formula; symmetry; functional; result
MgGa2GeN4; R-3, No. 148; r2SCAN meta-GGA; "volume of the unit cell (hexagonal axes) 2478 Å³; number of atoms in the cell 144"
rock-salt CaO; Fm-3m, No. 225; r²SCAN+U; "cell volume (8 atoms) 110.2 Å³; volume per atom 13.78 Å³"
BaRu2P2; I4/mmm, No. 139; r2SCAN meta-GGA; "unit-cell volume 199.3 Å³; number of atoms in the cell 10"
RuPtGaGe; F-43m, No. 216; DFT (PBEsol); "cell volume 227.3 Å³; number of formula units Z 4; volume per atom 14.21 Å³"
vacancy-ordered double perovskite Rb2SeBr6; -; DFT (PBE); volume of the unit cell (Z = 4) 1279 Å³
Na2Se2; P6_3/mmc, No. 194; r2SCAN meta-GGA; "unit-cell volume 202.2 Å³; number of atoms in the cell 8"
SrAg5Cd; I-4m2, No. 119; r2SCAN meta-GGA; cell volume (Z = 2) 291.9 Å³
CsCl-type LiPd; -; revPBE; "cell volume V 27.82 Å³; number of formula units Z 1"
Cs4K2SbP; P-6m2, No. 187; r2SCAN meta-GGA; "unit-cell volume 373.5 Å³; number of formula units Z 1"
OsO2; P4_2/mnm, No. 136; PET-OMat (a learned potential that was trained on PBE), at its own relaxed structure and not DFT's; unit-cell volume (Z = 2) 65.70 Å³
Ni4SnSb; P4mm, No. 99; HSE06 hybrid DFT; unit cell volume (6 atoms) 84.99 Å³
YbTiWO6; P4mm; DFT (PBEsol); "unit cell volume 112.2 Å³; number of atoms in the cell 9"
RbOs2O6; Fd-3m, No. 227; revTPSS; "unit cell volume 1054 Å³; number of atoms in the cell 72"
LuPb; Pm-3m, No. 221; r2SCAN meta-GGA; "unit cell volume 54.18 Å³; number of formula units Z 1"
CsCl-type SnSb; -; r2SCAN meta-GGA; unit cell volume (Z = 1) 54.68 Å³
SrLuCuCoO5; P4mm, No. 99; r²SCAN+rVV10; "unit cell volume 106.0 Å³; number of atoms in the cell 9; volume per atom 11.78 Å³"
Mg2In2Bi3; P-1, No. 2; r²SCAN+rVV10; cell volume V (Z = 1) 203.6 Å³
AgPt5; P4/mmm, No. 123; DFT (PBEsol); unit cell volume (Z = 1) 91.56 Å³
zinc-blende GaP; F-43m, No. 216; AM05; "cell volume 164.0 Å³; number of atoms in the cell 8; volume per atom 20.50 Å³"
Ag3TaF8; P1; r²SCAN+rVV10; volume of the unit cell (48 atoms) 621.6 Å³
Al; R-3m; HSE06 hybrid DFT; cell volume (hexagonal axes, 3 atoms) 48.84 Å³
NdScSb; I4/mmm; DFT (PBE); cell volume (Z = 4) 330.6 Å³
Sc2TiPd; P4/mmm; DFT-LDA; unit cell volume (4 atoms) 71.35 Å³
NdTaO4; P2_1, No. 4; DFT (PBEsol); "unit-cell volume 316.3 Å³; number of atoms in the cell 24"